## C₃₂H₂₈Br₂CuN₄ (P-1, No. 2)
r2SCAN+rVV10 shifted to the HSE06 gap results
static refractive index n(0): 1.83
ε_inf: 3.34
n(589 nm): 1.88
long-wavelength refractive-index anisotropy: 0.195
589 nm birefringence: 0.205
Abbe's number: 19